| formula | theory | remark | result |
|---|---|---|---|
| Zr$_{0.67}$Y$_{0.26}$Si$_{0.07}$O$_{1.01}$N$_{0.57}$ glass | r²SCAN+rVV10 | a learned potential made the glass | mean Born charge (N) -3.23 e; mean Born charge (O) -2.65 e; mean Born charge (Si) 3.34 e; mean Born charge (Y) 3.96 e; mean Born charge (Zr) 4.88 e |
| Si$_{0.77}$Mg$_{0.23}$O$_{0.42}$N$_{0.9}$ glass | r²SCAN+rVV10 | a learned potential made the glass | mean Born charge (Mg) 2.11 e; mean Born charge (N) -2.32 e; mean Born charge (O) -1.99 e; mean Born charge (Si) 3.18 e |
| Hf$_{0.65}$Al$_{0.35}$O$_{0.73}$N$_{0.73}$ glass | r²SCAN+rVV10 | a learned potential made the glass | mean Born charge (Al) 2.94 e; mean Born charge (Hf) 4.68 e; mean Born charge (N) -3.10 e; mean Born charge (O) -2.51 e |
| (SiO$_2$)$_{0.78}$(B$_2$O$_3$)$_{0.22}$ glass | r²SCAN+rVV10 | a learned potential made the glass | mean Born charge (B) 2.23 e; mean Born charge (O) -1.56 e; mean Born charge (Si) 3.20 e |
| amorphous Ta55Si45 oxide | r²SCAN+rVV10 | a learned potential made the glass | mean Born charge (O) -2.08 e; mean Born charge (Si) 3.76 e; mean Born charge (Ta) 5.55 e |
| Si$_{0.6}$Al$_{0.4}$O$_{1.67}$N$_{0.09}$ glass | r²SCAN+rVV10 | a learned potential made the glass | mean Born charge (Al) 2.70 e; mean Born charge (N) -1.99 e; mean Born charge (O) -1.68 e; mean Born charge (Si) 3.18 e |
| amorphous Si50Ti25Zr25 oxide | r²SCAN+rVV10 | a learned potential made the glass | mean Born charge (O) -2.04 e; mean Born charge (Si) 3.64 e; mean Born charge (Ti) 4.26 e; mean Born charge (Zr) 4.84 e |
| As$_{49}$Sb$_{16}$Se$_{13}$S$_{22}$ glass (at.%) | r²SCAN+rVV10 | a learned potential made the glass | mean Born charge (As) 0.44 e; mean Born charge (S) -2.02 e; mean Born charge (Sb) 2.62 e; mean Born charge (Se) -1.64 e |
| Ge$_{47}$Te$_{23}$Se$_{30}$ glass (at.%) | r²SCAN+rVV10 | a learned potential made the glass | mean Born charge (Ge) 2.16 e; mean Born charge (Se) -2.08 e; mean Born charge (Te) -1.72 e |
| (SiO$_2$)$_{0.71}$(K$_2$O)$_{0.194}$(Na$_2$O)$_{0.097}$ glass | r²SCAN+rVV10 | a learned potential made the glass | mean Born charge (K) 1.16 e; mean Born charge (Na) 1.04 e; mean Born charge (O) -1.59 e; mean Born charge (Si) 2.92 e |
| amorphous Si45Al32P23 oxide | r²SCAN+rVV10 | a learned potential made the glass | mean Born charge (Al) 2.73 e; mean Born charge (O) -1.59 e; mean Born charge (P) 3.54 e; mean Born charge (Si) 3.19 e |
| Si$_{0.72}$Ba$_{0.19}$Mg$_{0.09}$O$_{0.54}$N$_{0.78}$ glass | r²SCAN+rVV10 | a learned potential made the glass | mean Born charge (Ba) 2.68 e; mean Born charge (Mg) 1.99 e; mean Born charge (N) -2.31 e; mean Born charge (O) -2.00 e; mean Born charge (Si) 3.06 e |